Calculated properties

## MnCr₄VS₈ (P2/m)
DFT (r2SCAN) results
cell volume: 240.5 Å³
number of formula units Z: 1

## Cr₄CP₃ (C2)
DFT (r2SCAN) results
volume of the conventional unit cell: 352.3 Å³
number of formula units Z: 4
volume per atom: 11.01 Å³

## FeCuPt3Pd4 (Fmm2)
EAM (force field) results
volume of the conventional unit cell (36 atoms): 501.1 Å³
volume per atom: 13.92 Å³

## Ti₃WMo₂B₄ (Amm2)
DFT (r2SCAN) results
cell volume (Z = 2): 225.8 Å³
volume per atom: 11.29 Å³

## MnPtNi₆ (P4/mmm)
PET-OMat-S (machine-learned potential) results
unit cell volume: 93.62 Å³
number of formula units Z: 1

## Nb2CrCN2 (Pm)
HISS results
volume of the conventional unit cell (6 atoms): 59.28 Å³

## La2RuIr (I4/mmm)
r2SCAN+rVV10 results
volume of the unit cell: 178.2 Å³
number of atoms in the cell: 8
volume per atom: 22.27 Å³

## Sr₂CaSnSe₄ (P2/m)
WC results
volume of the conventional unit cell (Z = 1): 224.6 Å³
volume per atom: 28.08 Å³

## MgPdO₃ (P6₃/mmc)
DFT (r2SCAN) results
volume of the unit cell (10 atoms): 157.7 Å³

## Bi(SO4)F (C2/m)
DFT (r2SCAN) results
unit cell volume: 411.0 Å³
number of formula units Z: 4

## LaCmO₃ (P3m1)
DFT (r2SCAN) results
unit cell volume: 78.55 Å³
number of atoms in the cell: 5

## Ca₁₀MgCd (I4/mmm)
hybrid DFT (HSE06) results
cell volume: 942.3 Å³
number of atoms in the cell: 24

## AcTaO₄ (I4₁/a)
DFT (r2SCAN) results
cell volume V (24 atoms): 367.0 Å³

## Zr₃As (I4̄)
DFT (r2SCAN) results
unit-cell volume (Z = 8): 667.5 Å³

## Au₆Sn₂Sb (C2/m)
DFT (r2SCAN) results
volume of the conventional unit cell (18 atoms): 370.8 Å³

## Pd3Pb2P (P4132)
DFT (r2SCAN) results
cell volume: 446.6 Å³
number of formula units Z: 4